Calculated properties

[r2SCAN+rVV10] K2Rh3Te6 in C2/m: magnetic moment = 0.00 μB/formula unit
[r²SCAN] Nb2ReRh in Fm-3m: net moment = 0.00 μB/formula unit
[r2SCAN+rVV10] CoGeS4 in P2/m: total magnetic moment = 0.00 μB per formula unit
[r²SCAN] Y4HfN5 (yttrium hafnium nitride) in I4: net magnetic moment = 0.00 μB per formula unit